DFT results

formula	symmetry	system	theory	remark	enthalpy of formation [eV per atom]
Zr3In2S6	C2/m	-	AM05	doubtful: it includes the strain energy of another functional's geometry	-1.31
V2MoCrN4	P-6m2	-	SevenNet-l3i5 (machine-learned potential)	-	-0.79
CrTiSbO6	P42nm	-	r²SCAN+U	-	-2.43
Mg2RuIrZn2	Amm2	periodic 1/1 multilayer	r2SCAN	doubtful: it includes the strain energy of another functional's geometry	-0.20
Sr3Sn2O7	Cmmm	-	MACE-MPA-0 (machine-learned potential)	doubtful: it relaxed to a cell whose proportions differ from the given one's by over 8%	-2.34
Gd3Sn7	Cmmm	-	HSE06	-	-0.56
Cu2ZnGe5P8	P-4	-	r²SCAN+rVV10	-	-0.16
ZrNi9Sb2	P4/mmm	-	r2SCAN	-	-0.20
ZnSc2S4	Fd-3m	-	r2SCAN	-	-1.85
BaCaAs2	P-6m2	-	HSE06	-	-1.22
InAlP2	I-42d	-	rev-vdW-DF2	-	-0.44
zircon thorium orthogermanate	-	-	r2SCAN	-	-3.01
VCo2Pb	Fm-3m	-	PET-OMat-S (machine-learned potential)	-	0.29
SrUF6	Fm-3m	-	r²SCAN+rVV10	-	-4.01
Na3In2Hf4N8F	R-3m	-	HSE06	-	-1.23
SrSc2SiO6	P212121	-	r2SCAN	-	-3.48